crystal	symmetry	theory	Frohlich mass (hole) [m_0]	electron Fröhlich mass [m_0]
trigonal Ba3 Se1 Te2	P-3m1	r2SCAN	0.62	0.43
cubic copper(I) nitride (Cu3N)	Pm-3m	r2SCAN	0.54	0.27